First-principles data

Calculations on VCr₂ [I4/mmm, no. 139] with PET-OMAD-S (machine-learned potential) yield an entropy at 298.15 K of 70.05 J/(mol K).
With PET-OMAD-S (machine-learned potential), we obtain for PtCu₃ [P6₃/mmc, no. 194] an entropy at 298.15 K of 138.24 J/(mol K).
Calculations on AgAlSe₂ [P4₂/m, no. 84] with DFT (PBEsol) yield an entropy at 298.15 K of 163.68 J/(mol K).
Calculations on MgZn₂O₃ [P3̄m1, no. 164] with DFT (PBEsol) yield an entropy at 298.15 K of 123.30 J/(mol K).
As measured, GaSb (F-43m) has a standard entropy of 76.1 J/(mol K) (298 K). Calculations on 2H-GaSb with r2SCAN meta-GGA yield an entropy at 298.15 K of 75.74 J/(mol K).
Calculations on 3R beta-CuCNS [R3m, no. 160] with DFT (PBEsol) yield an entropy at 298.15 K of 101.64 J/(mol K).
Calculations on Zr₂Si [I4/mcm, no. 140] with r2SCAN meta-GGA yield an entropy at 298.15 K of 82.65 J/(mol K).
Calculations on RbTlO2 [R-3m] with PET-OMAD-S (machine-learned potential) yield an entropy at 298.15 K of 126.80 J/(mol K).
When SrO (Fm-3m) is measured, the standard entropy is 54.4 J/(mol K) (298 K). With DFT-LDA, we obtain for SrO [P6₃/mmc, no. 194] (B4-type starting model) an entropy at 298.15 K of 52.32 J/(mol K).
With r2SCAN meta-GGA, we obtain for Zr2Sn [I4/mmm] an entropy at 298.15 K of 108.36 J/(mol K).
With PET-OMAD-S (machine-learned potential), we obtain for GaAlAs2 [P3m1] an entropy at 298.15 K of 125.32 J/(mol K).
With DFT (PBEsol), we obtain for WB₂ [R3̄m, no. 166] an entropy at 298.15 K of 41.52 J/(mol K).
Calculations on ScS [P6₃/mmc, no. 194] with DFT (PBEsol) yield an entropy at 298.15 K of 49.50 J/(mol K).
When VS (B8, P63/mmc) is measured, the standard entropy is 60.7 J/(mol K) (298 K). With DFT (PBEsol), we obtain for VS [P-6m2] an entropy at 298.15 K of 38.40 J/(mol K).
Calculations on ZrPbTe [P4/nmm, no. 129] with DFT (PBEsol) yield an entropy at 298.15 K of 125.85 J/(mol K).
With DFT (PBEsol), we obtain for Sc₂AlN₃ [P3̄m1, no. 164] an entropy at 298.15 K of 84.12 J/(mol K).
Calculations on ScVB₄ [P6/mmm, no. 191] with DFT (PBEsol) yield an entropy at 298.15 K of 60.00 J/(mol K).
Calculations on GaB₂NAs₂ [P3m1, no. 156] with DFT (PBEsol) yield an entropy at 298.15 K of 100.56 J/(mol K).
With DFT (PBEsol), we obtain for RuPt₂ [P3̄m1, no. 164] an entropy at 298.15 K of 110.25 J/(mol K).
When B (phase not stated) at ambient pressure is measured, the standard entropy is 5.87 J/(mol K) (298 K). Calculations on alpha-B [R3̄m, no. 166] (7.5 GPa) with PET-OMAD-S (machine-learned potential) yield an entropy at 298.15 K of 4.983 J/(mol K).
In experiments on Rh (Fm-3m), the standard entropy is 31.51 J/(mol K) (298 K). With DFT (PBEsol), we obtain for Rh [R3̄m, no. 166] an entropy at 298.15 K of 31.54 J/(mol K).
With DFT (PBEsol), we obtain for AuPd [P-6m2] an entropy at 298.15 K of 82.60 J/(mol K).
With PET-OMAD-S (machine-learned potential), we obtain for Sr₂CaO₃ [P3̄m1, no. 164] an entropy at 298.15 K of 155.52 J/(mol K).
With DFT (PBEsol), we obtain for MgAg₂Te₂ [P3̄m1, no. 164] an entropy at 298.15 K of 229.20 J/(mol K).
Measurements on Ag (fcc, Fm-3m) find a standard entropy of 42.6 J/(mol K) (298 K). With PET-OMAD-S (machine-learned potential), we obtain for hcp Ag [P63/mmc] an entropy at 298.15 K of 41.67 J/(mol K).
Calculations on NaNbS2 [P63/mmc] with DFT (PBEsol) yield an entropy at 298.15 K of 96.48 J/(mol K).
Calculations on hexagonal Li₃P with PET-OMAD-S (machine-learned potential) yield an entropy at 298.15 K of 78.92 J/(mol K).
Calculations on Pb₂MgS₂Se [I4/mmm, no. 139] with DFT (PBEsol) yield an entropy at 298.15 K of 246.24 J/(mol K).
With DFT (PBEsol), we obtain for NbS [P-6m2] an entropy at 298.15 K of 47.60 J/(mol K).
With r2SCAN meta-GGA, we obtain for PtCoO₂ delafossite an entropy at 298.15 K of 66.48 J/(mol K).
Calculations on In₂Te₅ [I4/m, no. 87] with DFT (PBEsol) yield an entropy at 298.15 K of 336.84 J/(mol K).
Measurements on CrN (carlsbergite, Fm-3m) find a standard entropy of 36.8 J/(mol K) (298.15 K). With DFT (PBEsol), we obtain for CrN [P-6m2] an entropy at 298.15 K of 23.82 J/(mol K).